Formula & Symmetry & Method & Result \\
\hline
CaSe & R-3m & PET-MAD-S 1.6+D3(BJ) (machine-learned potential) & conventional cell volume (hexagonal axes) 446.9 Å³; number of atoms in the cell 12; volume per atom 37.24 Å³ \\
SrNiIrCu & R3m & r²SCAN & conventional cell volume (hexagonal axes) 234.0 Å³; number of formula units Z 3 \\
Al$_2$B$_2$P$_3$As & #156 & PET-OMat-S (machine-learned potential) & conventional cell volume (8 atoms) 132.5 Å³; volume per atom 16.56 Å³ \\
Pt2In3Ga & Pn-3m & r²SCAN & conventional cell volume (12 atoms) 251.0 Å³; volume per atom 20.92 Å³ \\
Ti2NiAl5 & P2 & LDA & conventional cell volume 116.9 Å³; number of atoms in the cell 8; volume per atom 14.61 Å³ \\
Y2GeI2 & R-3m & r²SCAN+rVV10 & conventional cell volume (hexagonal axes, Z = 3) 488.4 Å³ \\
Ba$_2$SiS$_4$ & #62 & r²SCAN+rVV10 & conventional cell volume 726.0 Å³; number of atoms in the cell 28; volume per atom 25.93 Å³ \\
HfZrNbN3 & Imm2 & vdW-DF-C09 & conventional cell volume (12 atoms) 136.3 Å³; volume per atom 11.35 Å³ \\